crystal & space group & functional & frequency of the highest polar LO mode [cm^-1] \\
\hline
Cu2Al2TeS3 & C2 & DFT-r2SCAN & 469 \\